| Compound | Symmetry | Theory | Result |
|---|---|---|---|
| KMg2Bi2 | I4/mmm | r²SCAN+rVV10 | conventional cell volume (10 atoms) 317.3 Å³ |
| RuTlF6 | #166 | PBEsol | conventional cell volume (hexagonal axes, 24 atoms) 391.0 Å³ |
| Ca2MgAuN | P4/mmm | HSE06 | conventional cell volume (5 atoms) 100.5 Å³ |
| BiSbSe2Te | R-3m | SevenNet-0+D3(BJ) (machine-learned potential) | conventional cell volume (hexagonal axes, 30 atoms) 868.6 Å³ |
| Ba3Zn2Ga4 | #12 | r2SCAN | conventional cell volume (18 atoms) 495.5 Å³ |
| HgZn2Se3 | #44 | PET-OMAD-S (machine-learned potential) | conventional cell volume 291.2 Å³; number of atoms in the cell 12; volume per atom 24.27 Å³ |
| Be2Sn2AsP3 | #5 | r2SCAN | conventional cell volume 327.4 Å³; number of atoms in the cell 16 |
| MoNb | #123 | LDA | conventional cell volume 32.77 Å³; number of formula units Z 1 |
| Cd3Hg2ZnTe6 | #156 | MACE-MPA-0 (machine-learned potential) | conventional cell volume 428.2 Å³; number of atoms in the cell 12 |
| FeNi5 | P-6m2 | HSE06 | conventional cell volume 68.70 Å³; number of atoms in the cell 6; volume per atom 11.45 Å³ |
| Mn3RhO6 | P1 | r²SCAN+U | conventional cell volume (Z = 1) 104.3 Å³ |
| CuAlSnS4 | I-4 | PBEsol | conventional cell volume (14 atoms) 297.3 Å³; volume per atom 21.24 Å³ |
| RbNaLi3Br5 | P21 | PBE | conventional cell volume 636.2 Å³; number of formula units Z 2 |
| YScN2 | P3m1 | PET-OMAD-S (machine-learned potential) | conventional cell volume 60.26 Å³; number of formula units Z 1 |
| TaRu2Ag | #225 | MACE-MPA-0 (machine-learned potential) | conventional cell volume (Z = 4) 251.1 Å³ |
| W2Ni2AgAu | Imma | MACE-MPA-0 (machine-learned potential) | conventional cell volume 360.5 Å³; number of atoms in the cell 24 |
| NiAl2 | #164 | RPBE | conventional cell volume 42.03 Å³; number of formula units Z 1 |
| Cd2AsBr | #122 | PBEsol+D3 | conventional cell volume (Z = 4) 460.6 Å³ |
| CuSbS | #62 | r2SCAN | conventional cell volume 269.6 Å³; number of formula units Z 4; volume per atom 22.47 Å³ |
| strontium dioxide | #63 | CHGNet 0.3.0 (machine-learned potential) | conventional cell volume 208.5 Å³; number of atoms in the cell 12 |
| Hf6AgHg | #200 | r²SCAN+rVV10 | conventional cell volume (Z = 1) 163.9 Å³ |
| C9H9N5O | #2 | r²SCAN+rVV10 | conventional cell volume 434.9 Å³; number of atoms in the cell 48 |
| Fe4ZnGa | #12 | r2SCAN | conventional cell volume 146.0 Å³; number of atoms in the cell 12 |
| BaCdBiF | #129 | SevenNet-l3i5+D3(BJ) (machine-learned potential) | conventional cell volume (Z = 2) 214.9 Å³ |
| PdTeO4 | #15 | PBEsol | conventional cell volume (24 atoms) 389.7 Å³ |
| CaYAgGa | #216 | OFR2 | conventional cell volume (Z = 4) 368.4 Å³; volume per atom 23.03 Å³ |
| Al8P5BiAs2 | #6 | HSE06 | conventional cell volume (Z = 1) 356.2 Å³ |
| NbMoN2 | #187 | MACE-MPA-0 (machine-learned potential) | conventional cell volume (8 atoms) 84.52 Å³; volume per atom 10.57 Å³ |
| KSrTaO4 | #63 | HSE06 | conventional cell volume (Z = 4) 407.4 Å³ |
| SrRh2Ga3 | #191 | r2SCAN | conventional cell volume (Z = 1) 109.1 Å³; volume per atom 18.19 Å³ |
| Ra5Nb4O15 | #164 | r2SCAN | conventional cell volume (Z = 1) 362.9 Å³ |
| Ag2MnSnSe4 | #31 | PBE | conventional cell volume 440.5 Å³; number of formula units Z 2 |